First-principles data

## gallium arsenide, uniaxially strained by -1% along [110]
DFT-PBEsol results
polycrystalline transverse sound velocity: 2.849 km/s
Debye characteristic temperature from elastic data: 333.2 K
observed: unstrained GaAs (F-43m): transverse speed of sound 3.35 km/s (single crystal, 300 K, piezoelectrically active shear mode); unstrained GaAs (cubic, F-43m): Debye temperature 344 K

## GaBAs₂ [P-4m2, No. 115], -1.2% isotropic strain within the (001) plane
DFT-PBEsol results
polycrystalline transverse sound velocity: 3.538 km/s
Debye characteristic temperature from elastic data: 448.9 K

## Na4Br3Cl [Pm-3m]
PET-OMAD-S (machine-learned potential) results
polycrystalline transverse sound velocity: 2.061 km/s
Debye characteristic temperature from elastic data: 232.5 K

## Na₃LiTe₂ [Pn-3m, No. 224]
PET-OMAD-S (machine-learned potential) results
polycrystalline transverse sound velocity: 1.649 km/s
Debye characteristic temperature from elastic data: 177.6 K

## Li2MgZnAs2 [P-4m2]
PET-OMAD-S (machine-learned potential) results
polycrystalline transverse sound velocity: 3.105 km/s
Debye characteristic temperature from elastic data: 388.8 K

## Zn₂SSe [P-4m2, No. 115], +1.5% isotropic strain within the (001) plane
DFT-PBEsol results
polycrystalline transverse sound velocity: 2.550 km/s
Debye characteristic temperature from elastic data: 307.9 K

## TaTiC₂ [P4/mmm, No. 123]
PET-OMAD-S (machine-learned potential) results
polycrystalline transverse sound velocity: 4.125 km/s
Debye characteristic temperature from elastic data: 623.1 K

## GeSi₇ [Pmm2, No. 25]
GFN1-xTB (tight binding) results
polycrystalline transverse sound velocity: 4.232 km/s
Debye characteristic temperature from elastic data: 498.3 K